DFT results

r²SCAN predicts that Ca2TaIr3 (P63/mmc) has an elastic stiffness C11 of 265 GPa, an elastic stiffness C12 of 91.8 GPa, an elastic stiffness C13 of 119 GPa, an elastic stiffness C33 of 264 GPa and an elastic stiffness C44 of 41.1 GPa.
r²SCAN predicts that CrMnRh2 (P4/mmm) has an elastic stiffness C11 of 248 GPa, an elastic stiffness C12 of 109 GPa, an elastic stiffness C13 of 148 GPa, an elastic stiffness C33 of 250 GPa, an elastic stiffness C44 of 140 GPa and an elastic stiffness C66 of 136 GPa.
r2SCAN+U predicts that Mn2NbV3(PO4)6 (No. 1) has an elastic stiffness C44 of 58.9 GPa, an elastic stiffness C55 of 55.8 GPa, an elastic stiffness C66 of 52.9 GPa, an elastic stiffness C14 of 3.2 GPa, an elastic stiffness C15 of 8.8 GPa and an elastic stiffness C16 of -6.1 GPa.
r²SCAN predicts that TiMnAs2 (No. 164) has an elastic stiffness C11 of 152 GPa, an elastic stiffness C12 of 53.2 GPa, an elastic stiffness C13 of 58.0 GPa, an elastic stiffness C33 of 169 GPa, an elastic stiffness C44 of 87.9 GPa and an elastic stiffness C14 of -1.1 GPa.
r2SCAN+rVV10 gives Y6AuTe2 (No. 62) an elastic stiffness C11 of 113 GPa, an elastic stiffness C12 of 49.8 GPa, an elastic stiffness C13 of 33.4 GPa, an elastic stiffness C22 of 94.8 GPa, an elastic stiffness C23 of 44.2 GPa and an elastic stiffness C33 of 102 GPa.
r²SCAN predicts that Ca3Al3NbSi2O14 (No. 150) has an elastic stiffness C11 of 163 GPa, an elastic stiffness C12 of 73.7 GPa, an elastic stiffness C13 of 80.1 GPa, an elastic stiffness C33 of 240 GPa, an elastic stiffness C44 of 50.4 GPa and an elastic stiffness C14 of -1.7 GPa.
r2SCAN+U gives Ca2V(PO4)(P2O7) (No. 14) an elastic stiffness C46 of 0.1 GPa.
r²SCAN predicts that LaSc5Ru4 (No. 123) has an elastic stiffness C11 of 208 GPa, an elastic stiffness C12 of 53.5 GPa, an elastic stiffness C13 of 47.1 GPa, an elastic stiffness C33 of 133 GPa, an elastic stiffness C44 of 29.5 GPa and an elastic stiffness C66 of 29.7 GPa.
r²SCAN predicts that CaCuCrSe3 (No. 11) has an elastic stiffness C46 of -0.2 GPa.
r2SCAN+rVV10 predicts that K2ScP2S7 (No. 2) has an elastic stiffness C24 of 0.1 GPa, an elastic stiffness C25 of -2.1 GPa, an elastic stiffness C26 of -0.9 GPa, an elastic stiffness C34 of 3.9 GPa, an elastic stiffness C35 of -0.4 GPa and an elastic stiffness C36 of 0.0 GPa.
r²SCAN gives TiRh6Zn5 (No. 65) an elastic stiffness C11 of 325 GPa, an elastic stiffness C12 of 114 GPa, an elastic stiffness C13 of 161 GPa, an elastic stiffness C22 of 329 GPa, an elastic stiffness C23 of 160 GPa and an elastic stiffness C33 of 280 GPa.
r2SCAN+U predicts that Nd2NiO4 (P42/ncm) has an elastic stiffness C11 of 163 GPa, an elastic stiffness C12 of 140 GPa, an elastic stiffness C13 of 113 GPa, an elastic stiffness C33 of 293 GPa, an elastic stiffness C44 of 72.7 GPa and an elastic stiffness C66 of 109 GPa.
r²SCAN gives La3Pt4As2 (No. 12) an elastic stiffness C44 of 33.9 GPa, an elastic stiffness C55 of 56.3 GPa, an elastic stiffness C66 of 33.8 GPa, an elastic stiffness C15 of -9.5 GPa, an elastic stiffness C25 of -34.3 GPa and an elastic stiffness C35 of -13.3 GPa.
r²SCAN predicts that Sc5As4S (No. 71) has an elastic stiffness C44 of 52.8 GPa, an elastic stiffness C55 of 86.7 GPa and an elastic stiffness C66 of 53.5 GPa.
r²SCAN predicts that Mg2Pt3Cu (No. 65) has an elastic stiffness C44 of 85.1 GPa, an elastic stiffness C55 of 91.8 GPa and an elastic stiffness C66 of 106 GPa.
r2SCAN+rVV10 gives K2TiOSe2 (No. 12) (remark: elastically unstable) an elastic stiffness C11 of 36.9 GPa, an elastic stiffness C12 of 7.9 GPa, an elastic stiffness C13 of 16.4 GPa, an elastic stiffness C22 of 39.3 GPa, an elastic stiffness C23 of -3.4 GPa and an elastic stiffness C33 of 24.7 GPa.
r2SCAN+U gives NiMnV2O7 (No. 5) an elastic stiffness C11 of 129 GPa, an elastic stiffness C12 of 98.8 GPa, an elastic stiffness C13 of 109 GPa, an elastic stiffness C22 of 149 GPa, an elastic stiffness C23 of 102 GPa and an elastic stiffness C33 of 194 GPa.
r²SCAN gives Zn3Al2S6 (No. 146) an elastic stiffness C15 of -0.1 GPa.
r²SCAN gives Sr2CuRuO6 (I4/m) an elastic stiffness C16 of 4.0 GPa.
r2SCAN+rVV10 predicts that Ba2ZnHfTe5 (No. 36) has an elastic stiffness C44 of 14.0 GPa, an elastic stiffness C55 of 30.4 GPa and an elastic stiffness C66 of 23.7 GPa.
r2SCAN+U predicts that Fe3TiV2(PO4)6 (P1) has an elastic stiffness C44 of 55.8 GPa, an elastic stiffness C55 of 49.3 GPa, an elastic stiffness C66 of 56.3 GPa, an elastic stiffness C14 of 9.0 GPa, an elastic stiffness C15 of -3.0 GPa and an elastic stiffness C16 of -1.8 GPa.
r²SCAN gives YZrGa6 (No. 123) an elastic stiffness C11 of 145 GPa, an elastic stiffness C12 of 60.3 GPa, an elastic stiffness C13 of 57.9 GPa, an elastic stiffness C33 of 142 GPa, an elastic stiffness C44 of 33.9 GPa and an elastic stiffness C66 of 35.6 GPa.
r2SCAN+rVV10 gives CsMnSe2 (C2/c) an elastic stiffness C44 of 4.8 GPa, an elastic stiffness C55 of 11.4 GPa, an elastic stiffness C66 of 4.8 GPa, an elastic stiffness C15 of -5.4 GPa, an elastic stiffness C25 of 0.1 GPa and an elastic stiffness C35 of -4.6 GPa.
r²SCAN predicts that wurtz-stannite Cu2HgSiSe4 has an elastic stiffness C44 of 21.1 GPa, an elastic stiffness C55 of 22.7 GPa and an elastic stiffness C66 of 24.2 GPa.
r2SCAN+rVV10 predicts that BaSrGeSe4 (No. 11) has an elastic stiffness C11 of 60.0 GPa, an elastic stiffness C12 of 18.1 GPa, an elastic stiffness C13 of 24.1 GPa, an elastic stiffness C22 of 63.9 GPa, an elastic stiffness C23 of 15.7 GPa and an elastic stiffness C33 of 68.9 GPa.
r²SCAN predicts that Sc2Rh5AlB2 (No. 127) has an elastic stiffness C11 of 358 GPa, an elastic stiffness C12 of 134 GPa, an elastic stiffness C13 of 146 GPa, an elastic stiffness C33 of 324 GPa, an elastic stiffness C44 of 104 GPa and an elastic stiffness C66 of 129 GPa.
r²SCAN predicts that BaCaSn3 (Cmce) has an elastic stiffness C11 of 65.9 GPa, an elastic stiffness C12 of 22.5 GPa, an elastic stiffness C13 of 18.9 GPa, an elastic stiffness C22 of 52.0 GPa, an elastic stiffness C23 of 19.0 GPa and an elastic stiffness C33 of 65.7 GPa.
r²SCAN predicts that rubidium neodymium tetraphosphate (No. 15) has an elastic stiffness C46 of 7.8 GPa.
r2SCAN+rVV10 gives RuMo2Te4 (No. 2) an elastic stiffness C44 of 13.7 GPa, an elastic stiffness C55 of 16.1 GPa, an elastic stiffness C66 of 18.2 GPa, an elastic stiffness C14 of 1.7 GPa, an elastic stiffness C15 of 1.1 GPa and an elastic stiffness C16 of -0.2 GPa.
r²SCAN gives Fe6Ni5Ga (No. 71) an elastic stiffness C44 of 111 GPa, an elastic stiffness C55 of 149 GPa and an elastic stiffness C66 of 113 GPa.
r²SCAN gives NiRhGe2 (No. 26) an elastic stiffness C44 of 110 GPa, an elastic stiffness C55 of 107 GPa and an elastic stiffness C66 of 85.9 GPa.
r²SCAN predicts that Ti4NbIr3 (No. 47) has an elastic stiffness C11 of 248 GPa, an elastic stiffness C12 of 183 GPa, an elastic stiffness C13 of 165 GPa, an elastic stiffness C22 of 327 GPa, an elastic stiffness C23 of 165 GPa and an elastic stiffness C33 of 320 GPa.